DFT results

1. Zr4Se2TeS5 in Cm, No. 8: r2SCAN+D3(BJ) unit-cell volume (24 atoms) 597.2 Å³
2. Ta4AlSn in I422, No. 97: MS1 volume of the conventional unit cell (Z = 2) 215.7 Å³
3. La2GaAlO6 in R-3: SevenNet-0+D3(BJ) (machine-learned potential) volume of the conventional unit cell (hexagonal axes, 30 atoms) 342.1 Å³
4. Cr2CoNi5 in I4/mmm, No. 139: PET-OMat-S (machine-learned potential) cell volume (16 atoms) 175.8 Å³
5. D03 Mg3La: PET-OMAD-S (machine-learned potential) conventional cell volume 416.2 Å³, number of atoms in the cell 16, volume per atom 26.01 Å³
6. ZrPt in Pm-3m, No. 221: r²SCAN cell volume V 37.34 Å³, number of formula units Z 1
7. Ta4MnSi in P4/mcc: r²SCAN conventional cell volume 193.2 Å³, number of atoms in the cell 12, volume per atom 16.10 Å³
8. ordered Ba0.75Ca0.25Se in Cmmm, No. 65: PET-OMAD-S (machine-learned potential) conventional cell volume 525.3 Å³, number of atoms in the cell 16